Simulation summary

Task: estimate the r²SCAN with the coupling to phonons result for TbThSe₂ in R3̄m.
Answer: electronic heat capacity coefficient γ_el (r2SCAN functional) 10.89 mJ/(mol K²)

Q: What does r²SCAN+rVV10 give for rock-salt PbTe in Fm3̄m (at T = 300 K)?
A: The phonon frequency at 50% of cumulative κ_lat (grain size 100 nm) is 44 cm^-1 and the phonon frequency at 90% of cumulative κ_lat (grain size 100 nm) is 87 cm^-1.

Task: estimate the r²SCAN+rVV10 result for AuPClF₃ in Pnma.
Answer: formation energy relative to the convex hull 0.0 meV atom⁻¹, cohesive energy 3.79 eV atom⁻¹, crystal density 4.95 g/cm³ and formation energy E_f calculated with spin–orbit coupling (SOC) -1.896 eV atom⁻¹

Task: estimate the HSE result for BaGaO(BO₃) in Pccn.
Answer: calculated E_g^dir 5.77 eV and calculated band gap including spin-orbit coupling 5.78 eV

Task: estimate the HSE result for K₃NiOs₂O₉ in P3̄m1.
Answer: calculated energy band gap 0.00 eV

Task: estimate the r²SCAN+rVV10 result for Cs₄IrH₆ in R3̄c.
Answer: shortest Ir–H distance 1.69 angstrom and shortest Cs–H distance 3.06 angstrom

Task: estimate the r²SCAN result for MnNi₆Pt₁₂ in R3̄.
Answer: V/N 14.0 A^3/atom

Q: What does r²SCAN give for Ag2Ga2GeO6 in C2/m (at 300 K)?
A: The frequency at which the normalised accumulated lattice thermal conductivity reaches 50% is 66 cm^-1 and the frequency at which the normalised accumulated lattice thermal conductivity reaches 90% is 205 cm^-1.

Task: estimate the r²SCAN result for CaAl₂Sn₂ in P3̄m1.
Answer: imaginary part of the dielectric constant due to interband transitions at 0.5 eV 5.4, imaginary part of the dielectric constant due to interband transitions at 0.75 eV 2.1, imaginary part of the dielectric constant due to interband transitions at 1 eV 1.6, imaginary part of the dielectric constant due to interband transitions at 1.25 eV 3.3, imaginary part of the dielectric constant due to interband transitions at 1.5 eV 5.3 and imaginary part of the dielectric constant due to interband transitions at 2 eV 20

Q: What does r²SCAN+rVV10 give for Ba2CuHfS5 in Cmc21?
A: The resistivity–mean free path product along the worst axis is 822 ×10⁻¹⁶ Ω m².

Q: What does r²SCAN+rVV10 give for Cs₃Ce₂ThS₆ in C2/m?
A: The DOS(E_F) (with SOC) is 0.53 per eV per atom.

Q: What does r²SCAN+rVV10 with HSE06 band edges give for I4mm BaSrTi2O6(110) [perovskite (100)] on R-3m NaN3(01-12)?
A: The VBM of the film relative to the substrate is -0.16 eV and the CBM of the film relative to the substrate is -2.09 eV.

Q: What does r²SCAN give for AlNb3(AsO4)6 in R3 (remark: signs depend on the cell's orientation)?
A: The SHG coefficient d33 is -1.99 pm/V, the SHG coefficient d11 is -1.04 pm/V, the SHG coefficient d22 is 0.58 pm/V and the SHG coefficient d31 is 0.31 pm/V.

Q: What does a dielectric-dependent hybrid with spin–orbit coupling give for the BaTiO₃–Na₀.₅K₀.₅NbO₃ heterointerface, (001) orientation, at the in-plane lattice constant of PbTi₀.₅Ge₀.₅O₃?
A: The VBM of the first layer relative to the second layer is 0.369 eV, the calculated energy gap of the first layer is 3.201 eV and the calculated energy gap of the second layer is 3.146 eV.

Q: What does r²SCAN give for the (111̄) surface plane of La₅Au₂ in C2/c?
A: The surface energy γ is 0.85 J/m2.

Q: What does r²SCAN+rVV10 give for Ti₃TaS₈ in R3̄m?
A: The partial DOS of Ti 3d states at E_F per eV and Ti atom is 0.82, the partial DOS of Ta 5d states at E_F per eV and Ta atom is 0.91 and the partial DOS of S 3p states at E_F per eV and S atom is 0.11.

Q: What does r²SCAN+U give for HoCrO3 in Pnma?
A: The antiferromagnetic ordering temperature in the absence of 4f moments is 66 K, the mean-field ordering temperature excluding 4f moments is 92 K, the Curie-Weiss temperature Θ_CW (4f moments not included) is -96 K, the energy span of the magnon dispersion is 17 meV and the maximum spin-wave velocity is 5.7 km/s.

Q: What does r²SCAN give for DyAsSe in Pnma (at T = 600 K) (remark: metallic, and in good metals electrons carry most of the heat; the lattice part leaves out scattering by electrons, so may be too high)?
A: The κ_ph ∥ a is 1.4 W/(m·K), the b-axis lattice thermal conductivity is 3.7 W/(m·K) and the κ_ph ∥ c is 3.2 W/(m·K).

Q: What does r²SCAN give for ErNi₄P₂ in P4₂/mnm?
A: The modulus of rigidity (G) is 85 GPa and the modulus of elasticity in tension is 222 GPa.

Task: estimate the GGA-PBEsol result for HfVGe₄ in C2/m.
Answer: wavenumber of the lowest-lying optical phonon at the Brillouin zone centre (negative if imaginary) 109.0 cm^-1

Q: What does GGA-PBEsol give for CuGePSe in R3m ((101̄0) in-plane biaxial strain of -0.75%)?
A: The near-Fermi-level density of states (DOS, window half-width ≈ 0.2 eV) is 0.181 states/eV per atom, the average v_F is 4.069 10⁵ m/s, the energy relative to the unstrained structure is 0.904 meV atom⁻¹ and the average in-plane stress (tensile positive) is -0.914 GPa.

Q: What does MACE-MPA-0 (machine-learned potential) give for Cd7Se2Te5 in C2/m?
A: The ΔE_f is -0.35 eV atom⁻¹.

Q: What does r²SCAN+rVV10 give for IrO₂(101) deposited on SiSe₂(110)?
A: The shortest distance across the interface is 1.65 angstrom and the interface dipole Δ is 0.38 eV.

Q: What does HSE06 with spin–orbit coupling give for n-type conduction in CdSnSbAs in I2₁2₁2₁?
A: The thermoelectric power at 300 K and a carrier density of 1e+18 cm⁻³ is -76 μV/K and the thermoelectric power at 300 K and a carrier density of 1e+19 cm⁻³ is -36 μV/K.